{"compound": "SnRh4Mg3", "space_group": "R-3m", "method": "r2SCAN meta-GGA", "unscreened plasma energy of free electrons [eV]": 5.45, "least unscreened plasma energy over polarisations [eV]": 5.40, "lowest plasmon [eV]": 16.42, "plasmonic quality −ε1/ε2 at 633 nm": 0.24, "sunlight absorbed by an opaque piece [%]": 40, "daylight through a 10 nm film [%]": 29}
{"compound": "C40H24N2Ni2O10", "space_group": "P-1", "method": "r2SCAN+rVV10", "distance to the next valence band of its spin [eV]": 0.38}
{"compound": "CdRh2O4", "space_group": "Fd-3m", "method": "r2SCAN meta-GGA", "remark": "without LO-TO splitting", "top optical phonon [cm⁻¹]": 623}
{"compound": "Y3TaO7", "space_group": "Cmcm", "system": "-1% biaxial strain in the (010) plane", "method": "HSE06 hybrid DFT", "computed band gap [eV]": 5.0}
{"compound": "2H-CrS2", "system": "shear strain of +3.6% between the [11-20] and [0001] directions", "method": "r2SCAN+D3(BJ)", "computed smallest direct gap [eV]": 0.969}
{"compound": "ZrO2", "system": "C migration by the interstitial mechanism, monoclinic, charge -2", "method": "RPA+ on HSE06's orbitals", "remark": "this method missed its lab check", "migration barrier (within the (1 0 0) plane) [eV]": 2.00}
{"compound": "stannite ZnCu2GeS4", "space_group": "I-42m", "method": "r2SCAN meta-GGA", "remark": "signs depend on the cell's orientation", "Pockels coefficient (r41) [pm/V]": 3.41, "Pockels coefficient (r63) [pm/V]": 3.01}
{"compound": "Fm-3m Mg2Ge(110) on I-42d ZnGeP2(110)", "method": "r2SCAN+rVV10 with HSE06 band edges", "valence offset (film less substrate) [eV]": 0.76, "conduction offset (film less substrate) [eV]": -0.69}
{"compound": "amorphous Si4O5N2", "system": "interstitial Na, mean over sites", "method": "r2SCAN meta-GGA", "remark": "the same calculation in HSE06 failed its lab check in oxides; a learned potential made the glass", "transition level above valence band (+1/0) [eV]": 3.34}
{"compound": "InGa3P3Sb", "space_group": "P3m1", "system": "on the lattice of InGa3As3Sb", "method": "r2SCAN meta-GGA", "mean distance to the nearest neighbour [Å]": 2.493, "mean distance from the P site to its 4 nearest neighbours [Å]": 2.527}
{"compound": "stillwellite-type LaSiBO5", "space_group": "P31", "method": "r2SCAN meta-GGA", "remark": "signs depend on the cell's orientation", "electrons' part of the Pockels coefficient (r33) [pm/V]": 0.23, "electrons' part of the Pockels coefficient (r11) [pm/V]": -0.28, "electrons' part of the Pockels coefficient (r22) [pm/V]": -0.12, "electrons' part of the Pockels coefficient (r51) [pm/V]": -0.13, "electrons' part of the Pockels coefficient (r13) [pm/V]": -0.13, "electrons' part of the Pockels coefficient (r41) [pm/V]": 0.00}
{"compound": "HfZnCa2S5", "space_group": "Cmc21", "method": "r2SCAN meta-GGA", "energy above hull [meV/atom]": 62, "cohesive energy [eV/atom]": 4.83, "density [g/cm³]": 4.18, "formation energy with spin-orbit coupling [eV/atom]": -1.855}